DFT results

Within DFT-PBEsol, Al5InP2As4 [#25] is found to have a volume of the conventional unit cell (Z = 1) of 274.5 Å³ and a volume per atom of 22.88 Å³.
scandium orthoaluminate (ScAlO3) [#12] was studied in DFT (r2SCAN), where its unit-cell volume equals 224.6 Å³ and its number of atoms in the cell equals 20.
WMg3N4 [#31] was studied in r2SCAN+rVV10, where its unit-cell volume equals 204.2 Å³ and its number of atoms in the cell equals 16.
Within MS1, SnAgRhTi [#216] is found to have a cell volume V (Z = 4) of 265.7 Å³.
B-tantalum(V) oxide [#15] was studied in BEEF-vdW, where its unit-cell volume (28 atoms) equals 348.4 Å³ and its volume per atom equals 12.44 Å³.
BeHgMgS3 [#44] was studied in HSEsol+SOC, where its unit cell volume (12 atoms) equals 240.1 Å³ and its volume per atom equals 20.01 Å³.
Within hybrid DFT (HSE06), V4TiMgO9 [#147] is found to have a conventional cell volume (Z = 2) of 302.1 Å³.
FrMnBi [P4/nmm] was studied in SOGGA, where its unit-cell volume equals 205.8 Å³ and its number of formula units Z equals 2.
Within DFT-PBE, Au3Tl2Bi [P-6m2] is found to have a unit cell volume of 161.0 Å³ and a number of atoms in the cell of 6.
RhFrF6 [#148] was studied in BEEF-vdW, where its cell volume V (hexagonal axes, Z = 3) equals 478.7 Å³.
Within LAK, chalcopyrite manganese germanium diarsenide is found to have a unit-cell volume (16 atoms) of 398.2 Å³.
Within DFT-PBEsol, AlB2-type hafnium diboride is found to have a unit-cell volume of 29.19 Å³ and a number of atoms in the cell of 3.